Q: What does DFT-LDA give for a neutral Zn-on-Al antisite (ZnAl) (site 2 of 2) in monoclinic zinc aluminum oxide ZnAl4O7 (#15) (48-atom supercell)?
A: The theoretical widest gap near the Fermi level is 3.283 eV and the theoretical gap between filled and empty levels is 0.146 eV.

Q: What does r2SCAN meta-GGA give for rhombohedral Rh2PdSn4 intermetallic (#166)?
A: The electrons per atom (filled shells, Sn 5p) is 2.4 and the band centre from the Fermi level (filled shells, Sn 5p) is -3.36 eV.

Task: estimate the r2SCAN meta-GGA result for the vacancy-F pair (VN–FO) in sinoite (Si2N2O) (remark: F_O–v_N(+4) may not be converged; F_O–v_N can rearrange into a lower defect; at or just beyond a band edge in HSE06).
Answer: transition level above valence band (+4/+2) -0.75 eV

Q: What does r2SCAN+rVV10 with HSE06 band edges give for interstitial H in Sb2Te3 (C2/m) (in the growth that favours it most) (remark: further charges may be stable)?
A: The formation energy with Fermi level in mid gap is 1.33 eV.

Task: estimate the r2SCAN+U+rVV10 result for triclinic CoC8O4F4·4H2O (#2).
Answer: mean Bader basin volume (Co) 9.3 Å³, mean Bader basin volume (H) 1.7 Å³, mean Bader basin volume (C) 7.6 Å³, mean Bader basin volume (O) 15.6 Å³ and mean Bader basin volume (F) 13.7 Å³

Task: estimate the r2SCAN+rVV10 with HSE06 band edges result for a film of hexagonal TiSe(10-10) on cubic BAs(100) (remark: this method failed a lab check: a barrier's change between two metals on one substrate).
Answer: electron barrier 1.68 eV and hole barrier 0.07 eV

Task: estimate the r2SCAN meta-GGA result for trigonal Zr4CN3 (#164).
Answer: density of states within about 0.2 eV of the Fermi level 0.262 states/eV per atom

Q: What does r2SCAN meta-GGA give for orthorhombic Ba3ReO5Cl2 (#63)?
A: The net magnetic moment is 0.00 μB/atom.

Task: estimate the r2SCAN+rVV10 result for triclinic C11H12Cl3N2O2PS (#2).
Answer: mean Bader basin volume (C) 10.2 Å³, mean Bader basin volume (H) 5.9 Å³, mean Bader basin volume (P) 4.4 Å³, mean Bader basin volume (O) 18.3 Å³, mean Bader basin volume (N) 13.6 Å³ and mean Bader basin volume (S) 26.5 Å³

Q: What does r2SCAN+rVV10 with HSE06 band edges give for P6/mmm HfB2(10-11) on Pnma BaSi2O5(100) (remark: this method failed a lab check: a barrier's change between two metals on one substrate)?
A: The electron barrier is 1.72 eV and the hole barrier is 4.96 eV.

Task: estimate the r2SCAN+U result for rhombohedral cobalt rhodium oxide Co5RhO8 (#166).
Answer: Neel temperature 72 K, mean field temperature 93 K, Curie Weiss temperature -52 K, magnon bandwidth 23 meV and fastest magnon speed 7.0 km/s

Task: estimate the r2SCAN meta-GGA result for rhombohedral YSc2MgZn4 intermetallic (#166).
Answer: mean interband ε2 from 800 to 2500 nm 28

Task: estimate the r2SCAN+U result for monoclinic thallium uranium molybdenum oxide Tl2U3MoO12 (#12).
Answer: mean Bader charge (Tl) 0.84 e, mean Bader charge (U) 3.06 e, mean Bader charge (Mo) 2.47 e and mean Bader charge (O) -1.11 e

Q: What does r2SCAN meta-GGA give for tetragonal calcium palladium antimonide CaPd6Sb (#123)?
A: The bulk modulus is 130 GPa.

Task: estimate the DFT (PBEsol) result for rhombohedral ordered K2.5Li0.5Sb0.5As0.5 (#160) (remark: doubtful).
Answer: hole mass (harmonic mean over directions) 1.317 m_e

Task: estimate the r2SCAN with HSE06 band edges result for a native O interstitial (O(i)) in forsterite (Mg2SiO4) (under the most favorable growth conditions for the defect) (remark: further charges may be stable).
Answer: formation energy with Fermi level at valence band top (charge +2) 2.38 eV, formation energy with Fermi level at valence band top (charge +1) 2.02 eV, formation energy with Fermi level at valence band top (charge 0) 3.08 eV, formation energy with Fermi level at valence band top (charge -1) 6.92 eV and formation energy with Fermi level at valence band top (charge -2) 10.60 eV

Q: What does r2SCAN+rVV10 give for triclinic C9H10Cl2N2 (#2)?
A: The mean Bader charge (C) is 0.15 e, the mean Bader charge (H) is 0.28 e, the mean Bader charge (N) is -1.30 e and the mean Bader charge (Cl) is -0.75 e.

Q: What does r2SCAN+U+rVV10 give for trigonal potassium magnesium chromium bromide KMgCrBr6 (#163)?
A: The energy above hull is 32 meV/atom and the density is 3.60 g/cm³.

Q: What does r2SCAN meta-GGA give for LaBiO3 (R3c) (remark: signs depend on the cell's orientation)?
A: The second-harmonic coefficient (d33) is 5.34 pm/V, the second-harmonic coefficient (d31) is 4.96 pm/V and the second-harmonic coefficient (d22) is 2.59 pm/V.

Q: What does r2SCAN+rVV10 give for monoclinic Sr2HgO2At2 (#12)?
A: The distance to the next valence band is 0.13 eV.

Q: What does HSE06+SOC give for orthorhombic Ga2Se3 (#44)?
A: The undoped conductivity over relaxation time (900 K) is 0.00028 ×10¹⁸ per Ω m s.

Q: What does r2SCAN meta-GGA give for monoclinic ScNb3Mn8 intermetallic (#8)?
A: The net magnetic moment is 0.00 μB/atom.

Task: estimate the HSE06 hybrid DFT result for monoclinic potassium thallium vanadium fluoride KTl2VF6 (#14).
Answer: sizes of the largest moments within atomic spheres (V) 1.54 μB

Task: estimate the r2SCAN meta-GGA result for the (100) surface of orthorhombic LaNi2Al3 intermetallic (#63) (spin polarisation off).
Answer: work function 2.98 eV

Q: What does DFT-LDA give for orthorhombic PtAg2 intermetallic (#63)?
A: The density of states within about 0.2 eV of the Fermi level is 0.313 states/eV per atom.

Q: What does Boltzmann equation in PET-MAD, on a structure that the potential relaxed and DFT didn't give for tetragonal CrV2SiO10 (#81) (temperature: 300)?
A: The mean lattice thermal conductivity at 300 K by the Boltzmann equation in a learned potential is 4.79 W/(m K), the lattice thermal conductivity in its best direction at 300 K by the Boltzmann equation in a learned potential is 6.26 W/(m K), the lattice thermal conductivity in its worst direction at 300 K by the Boltzmann equation in a learned potential is 1.85 W/(m K), the ratio of the best direction's lattice thermal conductivity to the worst's at 300 K by the Boltzmann equation in a learned potential is 3.39, the mean lattice thermal conductivity with one isotope of each element at 300 K by the Boltzmann equation in a learned potential is 4.80 W/(m K) and the mean width of the phonons, as a share of their frequency, at 300 K by the Boltzmann equation in a learned potential is 2.01 %.

Q: What does DFT (PBEsol) give for orthorhombic barium gold silicide BaAuSi (#51) (remark: without LO-TO splitting)?
A: The highest zone-center phonon frequency is 400 cm-1.

Q: What does r2SCAN meta-GGA give for LaV2Al20 (Fd-3m)?
A: The bulk modulus is 98 GPa.

Task: estimate the r2SCAN+rVV10 result for monoclinic rubidium potassium uranium telluride RbK2UTe4 (#10).
Answer: energy above hull 82 meV/atom, cohesive energy 3.43 eV/atom, density 4.77 g/cm³ and formation energy with spin-orbit coupling -1.111 eV/atom

Q: What does optB88-vdW give for chalcopyrite CdGeP2 (under uniaxial strain of -1.5% in the [001] direction, other dimensions fixed)?
A: The energy relative to the unstrained cell is 1.433 meV/atom and the uniaxial stress, positive in tension is -1.296 GPa.

Task: estimate the r2SCAN meta-GGA result for trigonal Sc3Zn2Al intermetallic (#164).
Answer: density of states within about 0.2 eV of the Fermi level 0.696 states/eV per atom

Q: What does PBEsol0 give for tetragonal AgTl3As2Se2 (#115) (remark: doubtful: the run may have ended in a false, metastable or unconverged electronic or spin state)?
A: The theoretical smallest direct gap is 0.656 eV.